Computed values

Task: estimate the MACE-MPA-0 (machine-learned potential) result for Ta2MoCB2 (space group Pm).
Answer: bulk modulus 235 GPa